Computed values

r2SCAN+rVV10 gives Na3Sr3AlAs4 (P63mc) a calculated least direct gap of 1.15 eV.
HISS+SOC predicts that the (010) surface plane of Au3Sb2 (gold antimonide) (Pbam) (4.2 Å slab) (remark: doubtful) has a density of states within about 0.2 eV of the Fermi level of 0.274 states/eV per atom.